DFT (r2SCAN) predicts that Pt4SnSb3 (Pmm2) has an interband ε2 (3 eV) of 8.3 and an interband ε2 (5 eV) of 8.8.
DFT (r2SCAN) predicts that Mg2Au2Sb (P4/mbm) has an interband ε2 (3 eV) of 9.4 and an interband ε2 (5 eV) of 4.5.
DFT (r2SCAN) gives rhombohedral YCuAl2 (R-3m) an interband ε2 (0.5 eV) of 83, an interband ε2 (0.75 eV) of 38, an interband ε2 (1 eV) of 28, an interband ε2 (1.25 eV) of 22, an interband ε2 (1.5 eV) of 23 and an interband ε2 (2 eV) of 20.
DFT (r2SCAN) predicts that tetragonal RuRh5Pd2 (I4/mmm) has an interband ε2 (0.5 eV) of 270, an interband ε2 (0.75 eV) of 160, an interband ε2 (1 eV) of 90, an interband ε2 (1.25 eV) of 58, an interband ε2 (1.5 eV) of 44 and an interband ε2 (2 eV) of 29.